Simulation summary

When Bi on 4H-SiC(0001) is calculated with r2SCAN with HSE06 band edges (remark: this method failed its lab check), the n-type Schottky barrier height is 1.22 eV and the p-type Schottky barrier height is 1.91 eV.
We ran r2SCAN with HSE06 band edges on GaP(001) covered by PtGa$_2$ (remark: this method failed a lab check: a barrier's change between two contacts on one III–V crystal; this method failed a lab check: a barrier's change between two nitrides or other such compounds on Si or Ge) and found that its n-type Schottky barrier height is 1.39 eV and its p-type Schottky barrier height is 0.84 eV.
We ran r2SCAN with HSE06 band edges on Si(111) covered by PtSi, with Y segregation (remark: this method failed its lab check) and found that its n-type Schottky barrier height is 0.51 eV and its p-type Schottky barrier height is 0.61 eV.
When amorphous Al0.9Sn0.1O1.55 on GaN is calculated with r2SCAN with hybrid band edges (remark: a learned potential made the glass; this method failed a lab check: barrier for electrons), the conduction band offset (Al$_{0.9}$Sn$_{0.1}$O$_{1.55}$ minus GaN) is 1.262 eV.
We ran r2SCAN+rVV10 with HSE06 band edges on P4/mmm CoPt(101) on Pbcm PbO(100) (remark: this method failed a lab check: a barrier's change between two metals on one substrate) and found that its n-type Schottky barrier height is 0.919 eV and its p-type Schottky barrier height is 1.98 eV.
When a Ni(111) coating on LaPO$_4$(010) (monazite type) is calculated with r2SCAN+rVV10 with HSE06 band edges, the n-type Schottky barrier height is 3.53 eV.
We ran r2SCAN with HSE06 band edges on 6H-SiC(000-1) covered by ErSb (remark: this method failed its lab check; 4f levels left out) and found that its n-type Schottky barrier height is 1.82 eV and its p-type Schottky barrier height is 1.09 eV.
When a Ru(0001) coating on HfO$_2$(100) (polar orthorhombic hafnia structure) is calculated with r2SCAN+rVV10 with HSE06 band edges, the n-type Schottky barrier height is 2.22 eV.
We ran r2SCAN+rVV10 with HSE06 band edges on a ZrRh$_3$(111) (Pm-3m) contact on Ta$_2$O$_5$(100) (C2/c) (remark: this method failed a lab check: a barrier's change between two metals on one substrate) and found that its n-type Schottky barrier height is 1.01 eV and its p-type Schottky barrier height is 3.68 eV.
When a Nb$_3$Ge(111) (Pm-3n) contact on ZrS$_2$(0001) (P-3m1) is calculated with r2SCAN+rVV10 with HSE06 band edges (remark: this method failed a lab check: a barrier's change between two metals on one substrate), the n-type Schottky barrier height is 0.24 eV and the p-type Schottky barrier height is 1.43 eV.
We ran r2SCAN+rVV10 with HSE06 band edges on Fm-3m PtIn2(111) on I4/mmm Bi2O2Se(101) (remark: this method failed a lab check: a barrier's change between two metals on one substrate) and found that its n-type Schottky barrier height is -0.370 eV and its p-type Schottky barrier height is 1.32 eV.
We ran r2SCAN with HSE06 band edges on Y on BAs(001) (remark: this method failed a lab check: a barrier's change between two contacts on one III–V crystal; this method failed a lab check: a barrier's change between two nitrides or other such compounds on Si or Ge) and found that its n-type Schottky barrier height is 1.10 eV and its p-type Schottky barrier height is 0.66 eV.
When Hf3Si2 on AlSb(001) is calculated with r2SCAN with HSE06 band edges (remark: this method failed a lab check: a barrier's change between two contacts on one III–V crystal; this method failed a lab check: a barrier's change between two nitrides or other such compounds on Si or Ge), the n-type Schottky barrier height is 0.632 eV and the p-type Schottky barrier height is 0.939 eV.
When a PtGe(101) (Pnma) contact on LaAlO$_3$(110) (Pm-3m) is calculated with r2SCAN+rVV10 with HSE06 band edges (remark: this method failed a lab check: a barrier's change between two metals on one substrate), the n-type Schottky barrier height is 1.38 eV and the p-type Schottky barrier height is 3.49 eV.
We ran r2SCAN with HSE06 band edges on GaAs(001) covered by Cu$_2$As (remark: this method failed its lab check) and found that its n-type Schottky barrier height is 0.86 eV and its p-type Schottky barrier height is 0.36 eV.
We ran r2SCAN+rVV10 with HSE06 band edges on a Nb$_5$Te$_4$(100) (I4/m) contact on Au$_2$O$_3$(010) (Fdd2) (remark: this method failed a lab check: a barrier's change between two metals on one substrate) and found that its n-type Schottky barrier height is 1.33 eV and its p-type Schottky barrier height is 1.18 eV.
When an YH$_2$(110) (Fm-3m) contact on Gd$_2$O$_3$(110) (Ia-3) is calculated with r2SCAN+rVV10 with HSE06 band edges (remark: this method failed a lab check: a barrier's change between two metals on one substrate; 4f levels left out), the n-type Schottky barrier height is 0.932 eV and the p-type Schottky barrier height is 4.46 eV.
We ran r2SCAN+rVV10 with HSE06 band edges on Fm-3m Pt(100) on Pmc21 AlGaN2(010) [wurtzite (10-10)] (remark: this method failed a lab check: a barrier's change between two metals on one substrate) and found that its n-type Schottky barrier height is 2.65 eV and its p-type Schottky barrier height is 1.74 eV.
We ran r2SCAN+rVV10 with HSE06 band edges on a ScSb(100) (Fm-3m) contact on CrN(100) (Fm-3m) (remark: this method failed a lab check: a barrier's change between two metals on one substrate) and found that its n-type Schottky barrier height is 0.518 eV and its p-type Schottky barrier height is 1.10 eV.
We ran r2SCAN with HSE06 band edges on 3C-SiC(001) covered by HfIr$_3$ (remark: this method failed its lab check) and found that its n-type Schottky barrier height is 0.52 eV and its p-type Schottky barrier height is 1.70 eV.
When Ru in place of Ti at the interface of C49-TiSi2(010) on Si0.5Ge0.5(001) (1.62×10¹⁴ per cm²) is calculated with r2SCAN (remark: an idealized interface; this method failed its lab check), the Φ$_{Bn}$ is 0.37 eV and the p-type Schottky barrier height is 0.22 eV.
When CoSi on GaSb(110) is calculated with r2SCAN with HSE06 band edges (remark: this method failed a lab check: a barrier's change between two contacts on one III–V crystal; this method failed a lab check: a barrier's change between two nitrides or other such compounds on Si or Ge), the n-type Schottky barrier height is 0.251 eV and the p-type Schottky barrier height is 0.286 eV.
We ran r2SCAN+rVV10 with HSE06 band edges on a Tl(0001) coating on SrO(001) (rock salt type) and found that its n-type Schottky barrier height is 2.32 eV.
When an Ir(100) (Fm-3m) contact on CaGeN$_2$(001) (I-42d) is calculated with r2SCAN+rVV10 with HSE06 band edges (remark: this method failed a lab check: a barrier's change between two metals on one substrate), the n-type Schottky barrier height is 2.75 eV and the p-type Schottky barrier height is 1.25 eV.